Calculated properties

With PET-OMat-S+D3(BJ) (machine-learned potential), we obtain for Si$_3$As$_3$N [P6$_3$/m] a unit cell volume (14 atoms) of 282.8 Å³.
Calculations on the niobium vanadium oxide NbVO$_5$ [P2$_1$/m] with r2SCAN+rVV10 yield a cell volume (Z = 2) of 163.7 Å³.
Calculations on the hafnium titanium oxide HfTi$_3$O$_5$ [P1] with r2SCAN+U yield a cell volume V (Z = 12) of 1218 Å³.
With r²SCAN, we obtain for Cs2PbO2 [P-1] a conventional cell volume (Z = 4) of 579.0 Å³ and a volume per atom of 28.95 Å³.
Calculations on TiCoSi [C2/m] with GGA-PBEsol yield a unit-cell volume (12 atoms) of 168.7 Å³.
Calculations on SiGe$_3$ [P$\bar{6}$m2] with AM05 yield a volume of the conventional unit cell of 178.4 Å³ and a number of formula units Z of 2.
With r2SCAN+U, we obtain for the lithium silver molybdenum chloride LiAgMoCl$_6$ [P$\bar{3}$1c] a volume of the conventional unit cell (18 atoms) of 411.1 Å³ and a volume per atom of 22.84 Å³.
Calculations on the strontium cobalt manganese nitride SrCoMnN$_2$ [P2/c] with r²SCAN yield a conventional cell volume (Z = 2) of 134.9 Å³ and a volume per atom of 13.49 Å³.
Calculations on yttrium metaborate [Ibam] with r²SCAN yield a conventional cell volume (Z = 4) of 391.6 Å³ and a volume per atom of 9.790 Å³.
Calculations on O [P42/mnm] with SCAN+rVV10 yield a unit-cell volume of 63.19 Å³ and a number of atoms in the cell of 4.
With EAM (force field), we obtain for intermetallic Ta$_3$Fe [Fm$\bar{3}$m] a unit cell volume of 252.4 Å³, a number of formula units Z of 4 and a volume per atom of 15.77 Å³.
With rev-vdW-DF2, we obtain for NbSn2PtSe8 [P2/m] a unit-cell volume of 294.0 Å³, a number of atoms in the cell of 12 and a volume per atom of 24.50 Å³.
Calculations on In$_3$GaP$_3$Bi [Cm] with GGA-PBEsol yield a volume of the conventional unit cell of 425.5 Å³, a number of atoms in the cell of 16 and a volume per atom of 26.59 Å³.
Calculations on intermetallic HfNbMn$_2$ [I4/mmm] with r²SCAN yield a unit cell volume of 136.2 Å³ and a number of formula units Z of 2.
With optB88-vdW, we obtain for intermetallic TiPtGa [P6$_3$/mmc] a unit cell volume of 93.61 Å³ and a number of formula units Z of 2.
Calculations on γ-CuTi-type AgZr with vdW-DF2 yield a unit-cell volume (4 atoms) of 87.52 Å³.
Calculations on Pd7Cu [Fmmm] with GGA-PBEsol yield a volume of the unit cell of 454.7 Å³ and a number of atoms in the cell of 32.
Calculations on intermetallic ScMn$_3$Au$_{12}$ [P4/mmm] with GGA-PBEsol (remark: not the ground state) yield a unit-cell volume (Z = 1) of 268.4 Å³ and a volume per atom of 16.78 Å³.
With GGA-PBE, we obtain for SnSiO$_4$ [P2] a unit cell volume of 296.8 Å³ and a number of atoms in the cell of 18.
Calculations on iron(III) oxyfluoride [I4$_1$md] with r²SCAN yield a unit cell volume (24 atoms) of 260.6 Å³.
Calculations on intermetallic Pt$_5$Ni$_7$ [C222] with GGA-PBEsol yield a cell volume V of 301.9 Å³ and a number of formula units Z of 2.
With GGA-PBEsol, we obtain for Sc$_2$Li$_2$CO$_2$ [R$\bar{3}$m] a volume of the unit cell (hexagonal axes) of 213.2 Å³ and a number of atoms in the cell of 21.
With r²SCAN, we obtain for intermetallic Ba$_6$MgPd [Amm2] a cell volume V of 839.7 Å³ and a number of formula units Z of 2.
With HSE, we obtain for KCu9MgMnSb4S13 [C2] a unit-cell volume (58 atoms) of 1220 Å³.
Calculations on PbCs$_2$I$_2$Br$_2$ [I4/mmm] with HSE06+D3 yield a cell volume V of 639.0 Å³ and a number of formula units Z of 2.
Calculations on the strontium titanium niobium oxide Sr$_2$TiNbO$_6$ [P4/mmm] with MACE-MPA-0 (machine-learned potential) yield a unit cell volume of 129.7 Å³ and a number of atoms in the cell of 10.
Calculations on BeHg$_2$Cu$_5$Ge$_2$Te$_{10}$ [I$\bar{4}$] with r²SCAN yield a unit cell volume (80 atoms) of 2209 Å³.
Calculations on Pt$_2$La$_4$Si$_5$Ge [Fmm2] with r²SCAN yield a conventional cell volume of 1067 Å³ and a number of atoms in the cell of 48.
With CHGNet 0.3.0 (machine-learned potential), we obtain for PtGe2 [Pnnm] a cell volume V (6 atoms) of 110.2 Å³ and a volume per atom of 18.37 Å³.
With r²SCAN, we obtain for the nickel cobalt oxide Ni$_3$CoO$_4$ [Pm$\bar{3}$m] a cell volume of 73.68 Å³ and a number of formula units Z of 1.
With MACE-MPA-0 (machine-learned potential), we obtain for TmAgTe₂ [R3̄m, No. 166] a unit-cell volume (hexagonal axes) of 351.3 Å³, a number of atoms in the cell of 12 and a volume per atom of 29.27 Å³.
Calculations on potassium tetrafluoroferrate(III) [Pm] with GGA-PBE yield a conventional cell volume (18 atoms) of 283.7 Å³ and a volume per atom of 15.76 Å³.